Simulation summary

DFT-r2SCAN run on In₃PS₃ [Pmn2₁] finished: powder d = 23.6 pm/V, largest d with pump and harmonic polarised alike = 35.3 pm/V, Miller ratio = 0.157 pm/V